First-principles data

crystal & symmetry & case & theory & result \\
\hline
ruthenium diselenide & P6$_3$/mmc & - & rev-vdW-DF2 & DOS near E$_F$ (about ±0.2 eV) 1.004 states/eV per atom; modulus of rigidity (Hill average) 17.49 GPa; VRH Young's modulus 47.03 GPa; relative energy (pyrite phase = 0) 323.6 meV/atom; Poisson's ratio (Hill) 0.344 \\
Np$_2$Rh$_2$In(100) surface & P4/mbm & 7.5 Å thick film & DFT-PBEsol & surface energy γ 1.65 J/m² \\
HgAlIO$_6$ & P$\bar{3}$1c & - & DFT-r2SCAN & absolute value of the nuclear quadrupole coupling constant of iodine 44.8 MHz; highest I NQR frequency 13.4 MHz; principal EFG component V$_{zz}$ at the O site 13.7 ×10²¹ V/m²; quadrupole asymmetry parameter for oxygen 0.53; absolute value of the nuclear quadrupole coupling constant of oxygen 8.50 MHz; highest O NQR frequency 2.43 MHz \\
Y$_2$Rh$_4$Pt$_2$B & I4/mmm & - & DFT-r2SCAN & worst-axis resistivity scaling figure of merit ρ$_0$ × λ 10.2 ×10⁻¹⁶ Ω m² \\
CdI2-type nickel dioxide & - & Cl-for-O substitution, atomic chemical potentials pinned by the products of host decomposition & r2SCAN+rVV10 with HSE06 band edges & defect formation energy ΔH$_D$,q (q = +1, E$_F$ = E$_V$) 0.83 eV; defect formation energy ΔH$_D$,q (q = 0, E$_F$ = E$_V$) 2.50 eV; defect formation energy ΔH$_D$,q (q = -1, E$_F$ = E$_V$) 4.60 eV \\
C$_4$Nb$_5$Mo$_3$ & Cm & - & DFT-r2SCAN & average bond length from Mo to its 3 closest atoms 2.130 Å; average bond length from Nb to its 3 closest atoms 2.179 Å \\
InGaAlTe3 & Cm & +1.6% biaxial strain in the (001) plane & HSE06+D3 & calculated band gap E$_g$ 1.83 eV \\
hexagonal Zr(10$\bar{1}$1) covered by hexagonal NbSe$_2$(0001) & - & - & r2SCAN+rVV10 & work of separation 3.05 J/m²; smallest cross-interface atomic separation 2.68 Å; V$_{CPD}$ 1.97 eV \\